Simulation summary

Formula & Space group & Theory & States at the Fermi level [per eV per atom] \\
\hline
Sr$_3$Ge$_3$Si & C2/m & r2SCAN & 0.34 \\
ZrIn$_2$ & Pnma & r2SCAN & 0.35 \\
La$_2$Rh$_4$GaP$_3$ & P$\bar{4}$m2 & r2SCAN & 0.68 \\
Pb$_8$Te & I4/mmm & r2SCAN & 0.53 \\
Sc$_9$Ga$_3$O$_2$ & P$\bar{3}$m1 & r2SCAN & 0.51 \\
Sc$_2$C & Fd$\bar{3}$m & r2SCAN & 0.55 \\
Ce3Al & Pm-3m & r2SCAN & 1.62 \\
Ni2FeGa & P4/mmm & r2SCAN & 0.39 \\
Dy$_6$Mn$_{23}$ & Fm$\bar{3}$m & r2SCAN & 0.43 \\
Mg$_2$Rh$_2$IrZn$_5$ & P4/mbm & r2SCAN & 0.48 \\
Sc$_6$Rh$_2$Au & Immm & r2SCAN & 0.83 \\
AuSiTe & C2/m & r2SCAN+rVV10 & 0.29 \\
YMnGe & P4/nmm & r2SCAN & 0.25 \\
K$_2$Ag$_2$Au & Immm & r2SCAN & 0.23 \\
Sr5Ni2Sb & I4/mcm & r2SCAN & 0.67 \\
Sr2Au3Al4Ge & P-4m2 & r2SCAN & 0.40 \\
Zr$_2$NiAl$_3$ & R$\bar{3}$m & r2SCAN & 0.27 \\
Mg$_3$PtBi & P2$_1$/m & r2SCAN & 0.25 \\
ζ-MnZn$_{13}$ & - & r2SCAN & 0.23 \\
NaPd$_3$H$_2$ & Cmmm & r2SCAN & 0.24 \\
Sr$_2$Au$_3$Zn$_5$ & Ibam & r2SCAN & 0.43 \\
Ac$_2$Fe$_2$Ge$_2$N & C2/m & r2SCAN & 0.24 \\
NiPd$_2$Zn$_9$ & P$\bar{1}$ & r2SCAN & 0.28 \\
V$_5$MnRu$_6$ & Cmmm & r2SCAN & 0.80 \\
Y$_4$SnCSb & Cmcm & r2SCAN & 0.58 \\
Fr$_4$Pa$_3$O$_{10}$ & I4/mmm & r2SCAN & 0.37 \\
Hf$_2$Co & Pnma & r2SCAN & 0.73 \\
Sr$_2$InGe & P2$_1$/m & r2SCAN & 0.50 \\
Y5Ge4 & Cmce & r2SCAN & 0.43 \\
ScMg$_2$Zr$_4$ & Cmmm & r2SCAN & 0.83 \\
LaAu$_2$Al & R$\bar{3}$m & r2SCAN & 0.70 \\
Y2AgAu4Al3 & P-4m2 & r2SCAN & 0.57 \\